Calculated properties

## Sc6AsP2S3 (space group C2/m)
r2SCAN meta-GGA results
energy above hull: 5 meV/atom
cohesive energy: 5.49 eV/atom
states at Fermi level: 0.36 per eV per atom
unenhanced Sommerfeld coefficient: 10.2 mJ/(mol K²)
density: 3.74 g/cm³

## Sc₂Ru₅Si₃ (space group P4/mbm, no. 127)
r2SCAN meta-GGA results
energy above hull: 0.0 meV/atom
cohesive energy: 6.14 eV/atom
states at Fermi level: 0.47 per eV per atom
unenhanced Sommerfeld coefficient: 11.0 mJ/(mol K²)
density: 7.80 g/cm³

## A15 Cr₃Rh
PBEsol+DMFT results
electronic heat capacity coefficient γ: 26.748 mJ/(mol K²)
measured: Sommerfeld coefficient = 34.6 mJ/(mol K²) (β A15)

## MgIn2 (space group C2/m)
r2SCAN meta-GGA results
energy above hull: 51 meV/atom
cohesive energy: 2.22 eV/atom
states at Fermi level: 0.42 per eV per atom
unenhanced Sommerfeld coefficient: 2.97 mJ/(mol K²)
density: 5.80 g/cm³

## Ba3SrCa5 (space group P63/mcm)
r2SCAN meta-GGA results
energy above hull: 48 meV/atom
cohesive energy: 2.00 eV/atom
states at Fermi level: 0.80 per eV per atom
unenhanced Sommerfeld coefficient: 17.10 mJ/(mol K²)
density: 2.51 g/cm³

## MoTaSnSe₆ (space group P3m1, no. 156)
PBEsol+DMFT results
electronic heat capacity coefficient γ: 7.812 mJ/(mol K²)

## Mg₄P₆N₁₂Te (space group P6₃mc, no. 186)
first-order quasi-harmonic phonons in HSE06 (with r2SCAN's k-mesh correction) results
Reuss bulk modulus at 300 K by HSE06: 149.5 GPa
mean linear thermal expansion from 300 to 1000 K by HSE06: 3.1 10⁻⁶/K
mean linear thermal expansion at 300 K by HSE06: 1.5 10⁻⁶/K
mean Grüneisen parameter at 300 K by HSE06: 0.39
heat capacity at constant pressure at 300 K by HSE06: 347 J/(mol K)
thermal pressure coefficient at 300 K by HSE06: 0.69 MPa/K

## Hf₃Co₂Zn (space group P4/mmm, no. 123)
r2SCAN meta-GGA results
energy above hull: 15 meV/atom
cohesive energy: 5.34 eV/atom
states at Fermi level: 0.35 per eV per atom
unenhanced Sommerfeld coefficient: 4.98 mJ/(mol K²)
density: 12.03 g/cm³
formation energy with spin-orbit coupling: -0.348 eV/atom

## VIr₂Al₈ (space group Immm, no. 71)
PBEsol+DMFT results
electronic heat capacity coefficient γ: 3.98 mJ/(mol K²)

## LaMg₂InGe (space group I4mm, no. 107)
r2SCAN meta-GGA results
energy above hull: 39 meV/atom
cohesive energy: 3.25 eV/atom
states at Fermi level: 0.42 per eV per atom
unenhanced Sommerfeld coefficient: 4.95 mJ/(mol K²)
density: 5.10 g/cm³

## CrNi₅Zn₄ (space group P4/mmm, no. 123)
r2SCAN meta-GGA results
energy above hull: 10 meV/atom
cohesive energy: 3.46 eV/atom
states at Fermi level: 0.47 per eV per atom
unenhanced Sommerfeld coefficient: 11.0 mJ/(mol K²)
density: 8.68 g/cm³

## VMn₄Zn₁₀ (space group C2/m, no. 12)
r2SCAN meta-GGA results
energy above hull: 20 meV/atom
cohesive energy: 2.26 eV/atom
states at Fermi level: 0.31 per eV per atom
unenhanced Sommerfeld coefficient: 10.9 mJ/(mol K²)
density: 7.17 g/cm³

## Li₅IrO₆ (space group C2/m, no. 12)
r2SCAN meta-GGA results
energy above hull: 0.0 meV/atom
cohesive energy: 4.34 eV/atom
states at Fermi level: 0.32 per eV per atom
unenhanced Sommerfeld coefficient: 9.0 mJ/(mol K²)
density: 5.24 g/cm³
formation energy with spin-orbit coupling: -1.676 eV/atom

## Ni5IrSe12 (space group C2/m)
r2SCAN+rVV10 results
energy above hull: 18 meV/atom
cohesive energy: 3.93 eV/atom
states at Fermi level: 0.21 per eV per atom
unenhanced Sommerfeld coefficient: 9.2 mJ/(mol K²)
density: 6.92 g/cm³
formation energy with spin-orbit coupling: -0.340 eV/atom

## LaNbO₄ (space group P2/c, no. 13)
PET-OMAD-S (machine-learned potential) results
lowest optical phonon at the zone centre (negative if imaginary): 98.47 cm⁻¹
mean linear thermal expansion coefficient at 300 K: 8.629 10⁻⁶/K
mean Grüneisen parameter at 300 K: 1.147
heat capacity at constant pressure at 300 K: 121.20 J/(mol K)
entropy at 298.15 K: 132.18 J/(mol K)
measured: LaNbO4 (monoclinic fergusonite-type, C2/c): linear thermal expansion coefficient = 15 10⁻⁶/K (average below the monoclinic-tetragonal transition)

## Yb₂Fe₃O₇ (space group Cmc2₁, no. 36)
r2SCAN+U results
states at Fermi level: 0.61 per eV per atom
unenhanced Sommerfeld coefficient: 17.2 mJ/(mol K²)
formation energy with spin-orbit coupling: -2.429 eV/atom
states at Fermi level with spin-orbit coupling: 0.57 per eV per atom

## Pd₂CuAu (space group R3̄m, no. 166)
r2SCAN meta-GGA results
energy above hull: 45 meV/atom
cohesive energy: 3.95 eV/atom
states at Fermi level: 0.51 per eV per atom
unenhanced Sommerfeld coefficient: 4.84 mJ/(mol K²)
density: 13.25 g/cm³
formation energy with spin-orbit coupling: -0.077 eV/atom

## Sr6GaAl2 (space group Immm)
r2SCAN meta-GGA results
energy above hull: 86 meV/atom
cohesive energy: 2.45 eV/atom
states at Fermi level: 0.73 per eV per atom
unenhanced Sommerfeld coefficient: 15.57 mJ/(mol K²)
density: 3.12 g/cm³

## Ca₂PdAg (space group Fm3̄m, no. 225)
r2SCAN meta-GGA results
energy above hull: 32 meV/atom
cohesive energy: 3.26 eV/atom
states at Fermi level: 0.47 per eV per atom
unenhanced Sommerfeld coefficient: 4.40 mJ/(mol K²)
density: 5.26 g/cm³

## ScMg₂Si₂ (space group P2₁/c, no. 14)
PET-MAD, harmonic, on a structure that the potential relaxed and DFT didn't results
ratio of the lowest phonon gap's upper edge to its lower (1 if there is no gap) by a learned potential: 1
zero-point energy by a learned potential: 44.7 meV per atom
vibrational entropy at 298 K by a learned potential: 122.5 J/(mol K)

## RhCo₃P (space group Pm3̄m, no. 221)
PBEsol+DMFT results
electronic heat capacity coefficient γ: 75.60 mJ/(mol K²)

## Gd(SO₄)Cl (space group P2₁/c, no. 14)
r2SCAN meta-GGA results
isochoric heat capacity (50 K): 30.1 J/(mol K)
isochoric heat capacity (100 K): 66.5 J/(mol K)
isochoric heat capacity (200 K): 102.9 J/(mol K)
isochoric heat capacity (298 K): 123.2 J/(mol K)
isochoric heat capacity (600 K): 153.3 J/(mol K)
isochoric heat capacity (1000 K): 165.9 J/(mol K)

## Y₃PdZn₂ (space group P3̄m1, no. 164)
PBEsol+DMFT results
electronic heat capacity coefficient γ: 7.278 mJ/(mol K²)

## Ni₄Pt₃ (space group Immm, no. 71)
r2SCAN meta-GGA results
energy above hull: 6 meV/atom
cohesive energy: 5.21 eV/atom
states at Fermi level: 1.02 per eV per atom
unenhanced Sommerfeld coefficient: 16.87 mJ/(mol K²)
density: 15.22 g/cm³
formation energy with spin-orbit coupling: -0.107 eV/atom